Computed values

- SbSeBr in Pnma: an independent-particle absorption spectrum (r2SCAN+rVV10, shifted to HSE06's gap) birefringence Δn at 589 nm 0.536, real refractive index (589 nm) 3.46, calculated energy of the absorption threshold above the fundamental gap 0.37 eV
- zirconium germanate in P2/c: r²SCAN energy released on reaction with ice 0.00 eV per molecule
- SrAg2As2 (strontium silver arsenide) in I4/mmm: r²SCAN density 6.77 g/cm^3, energy relative to competing phases 41 meV/atom, crystal binding energy relative to isolated atoms 3.18 eV per atom, density of states at the Fermi level 0.36 per eV per atom
- NaMgAs (sodium magnesium arsenide) in P63mc: r²SCAN electronic part of the relative permittivity (ε_el) 7.76
- NaMoS2 in P-1, gap: HSE06, wavelength: 589, thickness: 500: r2SCAN with independent particles and HSE06's gap, where absorption reaches 1 per μm threshold energy hν for an absorption coefficient of 1 per micron 1.54 eV
- Mg3GaN3 (magnesium gallium nitride) in R3m: HSE06 cell volume per atom 12.1 Å³ per atom
- SrVHO2 in P4/mmm: r2SCAN+rVV10 density 5.09 g/cm^3, crystal binding energy relative to isolated atoms 5.32 eV per atom
- tetrataenite (NiFe), +3% uniaxial strain along [001]: GGA-PBEsol (remark: without LO-TO splitting) highest Γ-point phonon frequency 284 cm-1